Computed values

r2SCAN run on Sr6Au2N (P21/c) finished: states at the Fermi level per eV per atom of its element (Sr 4d) = 0.53, states at the Fermi level per eV per atom of its element (Au 5d) = 0.030, states at the Fermi level per eV per atom of its element (N 2p) = 0.16
r2SCAN run on CmAsO3 (P21/m, monoclinic) finished: largest spin moment within a sphere = 6.54 μB